HSE predicts that Cd2HgTe3 (cadmium mercury telluride) (Cmc21, #36) has a cell volume (Z = 4) of 848.9 Å³. r²SCAN predicts that intermetallic TcAl6 (Cmcm, #63) has a cell volume of 444.9 Å³ and a number of formula units Z of 4. GGA-PBEsol predicts that SnPb12Si (tin lead silicide) (R3m, #160) has a unit cell volume (hexagonal axes) of 1639 Å³ and a number of formula units Z of 3. r²SCAN gives Ba3MgN (barium magnesium nitride) (P63/mmc, #194) a cell volume of 391.8 Å³ and a number of formula units Z of 2. r2SCAN+rVV10 gives Li4CdGe2Te2Se5 (Cc) a unit cell volume of 1446 Å³ and a number of formula units Z of 4. GGA-PBEsol gives In5GaAs6 (indium gallium arsenide) (P3m1, #156) a volume of the conventional unit cell (Z = 1) of 327.9 Å³. SevenNet-0 (machine-learned potential) predicts that Ni3HgAl2 (P4/mmm) has a cell volume V of 79.49 Å³ and a number of atoms in the cell of 6. r²SCAN predicts that LuB6 (Pm-3m) has a conventional cell volume (Z = 1) of 67.27 Å³. PET-OMAD-S+D3(BJ) (machine-learned potential) predicts that AsSbSeTe2 (R3m) has a volume of the conventional unit cell (hexagonal axes, 15 atoms) of 389.9 Å³ and a volume per atom of 25.99 Å³. r²SCAN predicts that cubic antiperovskite Sr3GeO (Pm-3m, #221) has a volume of the unit cell of 128.4 Å³, a number of atoms in the cell of 5 and a volume per atom of 25.67 Å³. r²SCAN predicts that cubic lead(II) zirconate has a unit-cell volume of 71.95 Å³ and a number of atoms in the cell of 5. r²SCAN predicts that intermetallic NiCu3Al4 (R-3m, #166) has a conventional cell volume (hexagonal axes) of 301.2 Å³, a number of formula units Z of 3 and a volume per atom of 12.55 Å³. rev-vdW-DF2 predicts that HfNbPtS6 (hafnium niobium platinum sulfide) (P3m1, #156) has a unit-cell volume (9 atoms) of 179.8 Å³. r2SCAN+rVV10 predicts that C2H6ClN5O4 (P-1) has a unit cell volume (36 atoms) of 338.4 Å³. r²SCAN predicts that copper aluminium disulphide (CuAlS2) (P42/m, #84) has a volume of the conventional unit cell of 188.3 Å³ and a number of atoms in the cell of 8. PBE+U gives γ-HMnO2 a volume of the unit cell of 139.9 Å³ and a number of formula units Z of 4.